DFT results

| formula | symmetry | system | theory | remark | result | lab value |
|---|---|---|---|---|---|---|
| InYF₆ | Fm3̄m | F vacancy (VF) | DD-RSH-CAM | - | trap level Et − Ev (+/0) 9.43 eV; donor ionization energy (+/0) 3.85 eV; acceptor ionization energy (0/-) 10.13 eV; trap depth Ec − Et (0/-) 3.15 eV | - |
| MoPr₂B₂O₉ | P1̄ | O-site F (FO), site 2i at 0.36 0.06 0.38 | r²SCAN with HSE06 band edges | further charges may be stable; 4f levels left out | trap level Et − Ev (+/0) 3.33 eV; donor ionization energy (+/0) 1.41 eV | - |
| DyBi2O4I | P4/mmm | Te on I's site | HSE06 | 4f levels left out | trap level Et − Ev (+/0) 0.51 eV; donor ionization energy (+/0) 1.66 eV; acceptor ionization energy (0/-) 1.13 eV; trap depth Ec − Et (0/-) 1.04 eV | - |
| kesterite AZTS | - | Ag vacancy (VAg), site 2c at 0 0.5 0.25 | r²SCAN with HSE06 band edges | - | acceptor ionization energy (0/-) 0.08 eV; trap depth Ec − Et (0/-) 1.55 eV | - |
| amorphous tantalum-oxygen (28.6 at.% Ta and 71.4 at.% O) | - | Ta-site W (WTa), mean over sites | r2SCAN | the same calculation in HSE06 failed its lab check; a learned potential made the glass | trap level Et − Ev (+/0) 3.03 eV; acceptor ionization energy (0/-) 3.54 eV; trap level Et − Ev (-/2-) 3.77 eV | - |
| TiGeO₄ | P2₁/c | Ge-site Al (AlGe) | HSE06 | - | trap level Et − Ev (+/-) 0.32 eV; trap depth Ec − Et (+/-) 2.90 eV | - |
| ordered CdTe₀.₇₅S₀.₂₅ | Pmm2 | Cd-site Tm (TmCd), site 1b at 0 0.5 0.06 | HSE06 | 4f levels left out | trap level Et − Ev (+/0) 1.34 eV; donor ionization energy (+/0) 0.01 eV | - |
| amorphous La2Si2O7 | - | B on Si's site, mean over sites | r2SCAN | the same calculation in HSE06 failed its lab check; a learned potential made the glass | acceptor ionization energy (0/-) 0.50 eV | - |
| ordered CdTe₀.₂S₀.₈ | I4̄m2 | S-site F (FS), site 4f at 0 0.5 0.05 | r²SCAN+rVV10 with HSE06 band edges | further charges may be stable | trap level Et − Ev (+/-) 1.32 eV; trap depth Ec − Et (+/-) 0.06 eV | - |
| C₂₈H₁₆Cu₂FeN₁₂ | P1̄ | N-site S (SN), site 2i at 0.2 0.79 0.02 | r²SCAN+rVV10 with HSE06 band edges | - | trap level Et − Ev (+/0) 0.96 eV; donor ionization energy (+/0) 1.76 eV; acceptor ionization energy (0/-) 2.54 eV; trap depth Ec − Et (0/-) 0.18 eV | - |
| Mg₄Bi₂O₉ | P3̄c1 | Mg-site Ni (NiMg), site 4d at 1/3 2/3 0.02 | HSE06 | - | trap level Et − Ev (2+/+) 0.69 eV; trap depth Ec − Et (2+/+) 2.16 eV; trap level Et − Ev (+/0) 1.18 eV; donor ionization energy (+/0) 1.67 eV | - |
| InAgTeSe | Cc | Se vacancy (VSe) | HSE06 | - | trap level Et − Ev (2+/0) 0.23 eV; trap depth Ec − Et (2+/0) 0.69 eV | - |
| palladium(IV) fluoride | Fdd2 | native Pd interstitial (Pdᵢ) | r²SCAN with HSE06 band edges | further charges may be stable | trap level Et − Ev (2+/+) 1.06 eV; trap depth Ec − Et (2+/+) 1.92 eV; trap level Et − Ev (+/0) 1.94 eV; donor ionization energy (+/0) 1.03 eV | - |
| ZnCd₂MgO₄ | Imma | Zn vacancy (VZn) | HSE06 | further charges may be stable | trap level Et − Ev (2+/2-) 0.37 eV; trap depth Ec − Et (2+/2-) 1.56 eV | - |
| Bi3Al5O12 | Ia-3d | interstitial Bi | HSE06 | - | trap level Et − Ev (-/3-) 3.04 eV; trap depth Ec − Et (-/3-) 1.33 eV | - |
| Na8Si7O18 | R-3m | O vacancy, site 18h at 0.08 0.92 0.09 | DD-RSH-CAM | The perfect crystal gains by a distortion that a defect or a carrier set off in another calculation, so it is probably unstable at 0 K, and these numbers are for the undistorted form | trap level Et − Ev (-/2-) 9.02 eV; trap depth Ec − Et (-/2-) 0.22 eV | - |
| wurtzite zinc telluride | P6₃mc | Zn-site Li (LiZn) | HSE06 | - | acceptor ionization energy (0/-) 0.09 eV; trap depth Ec − Et (0/-) 2.26 eV | ZnTe (F-43m): defect level above the valence band = 60.5 meV, or 0.0605 eV (for Li, acceptor), defect level above the valence band = 0.06 eV (for Li, acceptor, Zn site, ionization energy) |
| Mg2CdS3 | Fdd2 | S vacancy, site 16b at 0.01 0.08 0.88 | HSE06 | further charges may be stable | trap level Et − Ev (2+/0) 1.85 eV; trap depth Ec − Et (2+/0) 1.72 eV | - |
| MgGeO3 | Pbca | O vacancy, site 8c at 0.03 0.69 0.49 | DD-RSH-CAM | further charges may be stable | trap level Et − Ev (2+/0) 4.16 eV; trap depth Ec − Et (2+/0) 2.99 eV | - |
| Mg₂BaSb₂ | P3̄m1 | Sb-site O (OSb) | r²SCAN+rVV10 with HSE06 band edges | - | trap level Et − Ev (+/0) 0.85 eV; donor ionization energy (+/0) 0.51 eV; acceptor ionization energy (0/-) 1.32 eV; trap depth Ec − Et (0/-) 0.04 eV | - |
| cubic boron nitride | - | Be–C complex (BeB–CN) | HSE06 | - | acceptor ionization energy (0/-) 1.45 eV; trap depth Ec − Et (0/-) 4.35 eV; trap level Et − Ev (-/2-) 3.27 eV; trap depth Ec − Et (-/2-) 2.53 eV | - |
| ordered In₀.₈₇₅Al₀.₁₂₅P | F4̄3m | P antisite on the Al site (PAl) | r²SCAN+rVV10 with HSE06 band edges | - | trap level Et − Ev (2+/+) 0.72 eV; trap depth Ec − Et (2+/+) 0.97 eV; trap level Et − Ev (+/0) 0.95 eV; donor ionization energy (+/0) 0.74 eV; acceptor ionization energy (0/-) 1.61 eV; trap depth Ec − Et (0/-) 0.08 eV | - |
| Y₇LaO₁₂ | C2/c | native Y interstitial (Yᵢ) | DD-RSH-CAM | further charges may be stable | trap level Et − Ev (3+/+) 5.42 eV; trap depth Ec − Et (3+/+) 1.50 eV; trap level Et − Ev (+/-) 5.86 eV; trap depth Ec − Et (+/-) 1.06 eV; trap level Et − Ev (-/2-) 6.09 eV; trap depth Ec − Et (-/2-) 0.83 eV | - |
| Cd₂HgS₃ | Cc | Cd-site In (InCd), site 4a at 0.5 0.08 0.5 | HSE06 | - | trap level Et − Ev (+/0) 1.51 eV; donor ionization energy (+/0) 0.01 eV | - |